{"compound": "cavoite (CaO₇V₃)", "method": "r2SCAN+U", "vibrational entropy S_vib at T = 50 K [J/(mol K)]": 11, "vibrational entropy S_vib at T = 100 K [J/(mol K)]": 44, "vibrational entropy S_vib at T = 200 K [J/(mol K)]": 124, "vibrational entropy S_vib at T = 298 K [J/(mol K)]": 196, "vibrational entropy S_vib at T = 600 K [J/(mol K)]": 355, "vibrational entropy S_vib at T = 1000 K [J/(mol K)]": 486}